First-principles data

r2SCAN predicts that Sc₃Se (Cmcm) has a mean Bader charge (Sc) of 0.61 e and a mean Bader charge (Se) of -1.82 e.

r²SCAN+rVV10 with HSE06 band edges predicts that InAs(110) with a BeO(112̄0) overlayer has a valence offset (film less substrate) of -3.34 eV and a conduction offset (film less substrate) of 5.97 eV.

r2SCAN gives La₂Y₂Au₃ (I2₁3) an absorption of a small sphere in water (400 to 700 nm) of 32 μm²/μm³ and an absorption of a small sphere in water (700 to 1350 nm) of 4.5 μm²/μm³.

rSCAN predicts that Cd2Be4Se3Te3 (P3m1) has a mean electron mass of 0.20 m_e.